DFT results

## ordered Hf$_{0.875}$Zr$_{0.125}$O$_2$ [I-4m2]
G0W0 from r2SCAN results
calculated G0W0 band gap: 6.68 eV

## ordered GeSe$_{1.5}$S$_{0.5}$ [C2]
G0W0 from r2SCAN results
calculated G0W0 band gap: 2.90 eV

## SiTeS [P21/c]
G0W0 from r2SCAN results
calculated G0W0 band gap: 3.28 eV